Q: What does DFT-r2SCAN give for Hg₂Sr (space group Imma)?
A: The interband ε2 (3 eV) is 7.2 and the interband ε2 (5 eV) is 3.5.